[r2SCAN+rVV10 and r2SCAN] zinc-blende magnesium telluride: strongest Raman line = 242 cm-1, strongest Raman line percent of area = 100, strongest Raman line efficiency = 19 ×10⁻⁹ per cm per sr, total Raman efficiency = 19 ×10⁻⁹ per cm per sr, mean electronic permittivity = 4.97